r²SCAN predicts that Na4Y3InO8 in R-3m has an oxygen 2p occupation number per atom of 5.1 and a mean energy of the filled oxygen 2p states measured from the valence band edge of -1.07 eV.
r2SCAN+rVV10 predicts that Na3InU3Se8 in R-3m has an indium 5s occupation number per atom of 1.0, a centroid of the occupied In 5s PDOS (EF = 0) of -6.41 eV, an indium 5p occupation number per atom of 1.5, a uranium 6d occupation number per atom of 2.2, a uranium 5f occupation number per atom of 3.0 and a centroid of the occupied U 5f PDOS (EF = 0) of -0.84 eV.
r²SCAN predicts that Zr2IrSi in Amm2 has a zirconium 4d occupation number per atom of 3.0, a centroid of the occupied Zr 4d PDOS (EF = 0) of -2.63 eV, an iridium 5d occupation number per atom of 7.9, a centroid of the occupied Ir 5d PDOS (EF = 0) of -3.43 eV, a silicon 3p occupation number per atom of 3.1 and a centroid of the occupied Si 3p PDOS (EF = 0) of -3.40 eV.
r²SCAN predicts that V3Mo8 in C2/m has a vanadium 3d occupation number per atom of 3.8, a centroid of the occupied V 3d PDOS (EF = 0) of -1.83 eV, a molybdenum 4d occupation number per atom of 5.2 and a centroid of the occupied Mo 4d PDOS (EF = 0) of -2.61 eV.
r²SCAN predicts that Y4AuCSb in Cmcm has an yttrium 4d occupation number per atom of 2.0, a gold 5d occupation number per atom of 9.6, a centroid of the occupied Au 5d PDOS (EF = 0) of -4.68 eV, a carbon 2p occupation number per atom of 3.4, a centroid of the occupied C 2p PDOS (EF = 0) of -2.22 eV and an antimony 5s occupation number per atom of 1.5.
r²SCAN gives ScCo2B2C in I4/mmm a carbon 2p occupation number per atom of 3.5 and a centroid of the occupied C 2p PDOS (EF = 0) of -4.77 eV.
r2SCAN+rVV10 gives Tl2ThBr4Cl2 in C2/m a bromine 4p occupation number per atom of 5.3, a mean energy of the filled bromine 4p states measured from the valence band edge of -1.10 eV, a chlorine 3p occupation number per atom of 5.4 and a mean energy of the filled chlorine 3p states measured from the valence band edge of -1.58 eV.
r2SCAN+U predicts that Na3FeIn2O6 in C2/m has an iron 3d occupation number per atom of 5.6, a mean energy of the filled iron 3d states measured from the valence band edge of -5.59 eV, an indium 5s occupation number per atom of 0.6, a mean energy of the filled indium 5s states measured from the valence band edge of -4.56 eV, an indium 5p occupation number per atom of 0.7 and a mean energy of the filled indium 5p states measured from the valence band edge of -2.99 eV.